r²SCAN+U run on Mn6SbO12 [#148] finished: isochoric molar heat capacity at 50 K = 38 J/(mol K), isochoric molar heat capacity at 100 K = 131 J/(mol K), isochoric molar heat capacity at 200 K = 283 J/(mol K), isochoric molar heat capacity at 298 K = 363 J/(mol K), isochoric molar heat capacity at 600 K = 441 J/(mol K), isochoric molar heat capacity at 1000 K = 462 J/(mol K)
r²SCAN run on CaTeO4 [#60] finished: isochoric molar heat capacity at 50 K = 15.6 J/(mol K), isochoric molar heat capacity at 100 K = 44.4 J/(mol K), isochoric molar heat capacity at 200 K = 87.0 J/(mol K), isochoric molar heat capacity at 298 K = 111.0 J/(mol K), isochoric molar heat capacity at 600 K = 137.4 J/(mol K), isochoric molar heat capacity at 1000 K = 144.6 J/(mol K)
r²SCAN run on BaAg2Hg2O4 [#125] finished: isochoric molar heat capacity at 50 K = 88.2 J/(mol K), isochoric molar heat capacity at 100 K = 131.4 J/(mol K), isochoric molar heat capacity at 200 K = 174.6 J/(mol K), isochoric molar heat capacity at 298 K = 196.2 J/(mol K), isochoric molar heat capacity at 600 K = 216.0 J/(mol K), isochoric molar heat capacity at 1000 K = 221.4 J/(mol K)
r²SCAN+U run on SrV2O5 [#59] finished: isochoric molar heat capacity at 50 K = 20.8 J/(mol K), isochoric molar heat capacity at 100 K = 60.0 J/(mol K), isochoric molar heat capacity at 200 K = 117.6 J/(mol K), isochoric molar heat capacity at 298 K = 148.0 J/(mol K), isochoric molar heat capacity at 600 K = 182.4 J/(mol K), isochoric molar heat capacity at 1000 K = 192.8 J/(mol K)
r²SCAN+rVV10 run on P2S7 [#14] finished: isochoric molar heat capacity at 50 K = 52.2 J/(mol K), isochoric molar heat capacity at 100 K = 100.8 J/(mol K), isochoric molar heat capacity at 200 K = 158.4 J/(mol K), isochoric molar heat capacity at 298 K = 186.3 J/(mol K), isochoric molar heat capacity at 600 K = 213.3 J/(mol K), isochoric molar heat capacity at 1000 K = 220.5 J/(mol K)
r²SCAN run on chalcopyrite MgSiP2 finished: isochoric molar heat capacity at 50 K = 12.4 J/(mol K), isochoric molar heat capacity at 100 K = 35.2 J/(mol K), isochoric molar heat capacity at 200 K = 68.0 J/(mol K), isochoric molar heat capacity at 298 K = 82.8 J/(mol K), isochoric molar heat capacity at 600 K = 94.8 J/(mol K), isochoric molar heat capacity at 1000 K = 98.0 J/(mol K)
r²SCAN run on InAl2CrS6 [#15] finished: isochoric molar heat capacity at 50 K = 43 J/(mol K), isochoric molar heat capacity at 100 K = 110 J/(mol K), isochoric molar heat capacity at 200 K = 187 J/(mol K), isochoric molar heat capacity at 298 K = 216 J/(mol K), isochoric molar heat capacity at 600 K = 240 J/(mol K), isochoric molar heat capacity at 1000 K = 246 J/(mol K)
r²SCAN run on marcasite LiO2 finished: isochoric molar heat capacity at 50 K = 4.8 J/(mol K), isochoric molar heat capacity at 100 K = 21.9 J/(mol K), isochoric molar heat capacity at 200 K = 46.5 J/(mol K), isochoric molar heat capacity at 298 K = 56.7 J/(mol K), isochoric molar heat capacity at 600 K = 68.1 J/(mol K), isochoric molar heat capacity at 1000 K = 72.0 J/(mol K)